Computed values

Compound	Space group	Theory	Atomic volume [Å^3/atom]
K2ThI2Br4	C2/m, no. 12	PET-OMat-S+D3(BJ) (machine-learned potential)	42.4